1. cubic CdS (F-43m): GGA-PBEsol me* 0.11 m_e; vs measured: CdS (P63mc): electron mass 0.2 m_e (at Γ)